DFT results

## SrThP₂S₈ (P4₂/mbc, tetragonal)
r²SCAN+rVV10 results
average vibrational frequency of the strontium atoms: 102 1/cm
average vibrational frequency of the thorium atoms: 95 1/cm
average vibrational frequency of the phosphorus atoms: 412 1/cm
average vibrational frequency of the sulfur atoms: 245 1/cm

## ZrRuNiIn (F-43m, cubic), Hf substituting for Zr, 1/8 substitution
TM results
average DOS within approximately ±0.4 eV of the Fermi level: 0.671 states/eV per atom